Computed values

BaSrSnGeN4 [I-4]
functional: AM05
volume of the conventional unit cell: 263.0 Å³
number of formula units Z: 2
volume per atom: 16.44 Å³

monoclinic Cd2Na4S2TeSe [No. 8]
functional: PET-OMat-S (machine-learned potential)
volume of the conventional unit cell: 517.5 Å³
number of formula units Z: 2

paraelectric Al2BaO4
functional: r2SCAN0
volume of the conventional unit cell: 205.5 Å³
number of formula units Z: 2

KLiBe2F6 [P1]
functional: r2SCAN+rVV10
volume of the conventional unit cell: 251.2 Å³
number of atoms in the cell: 20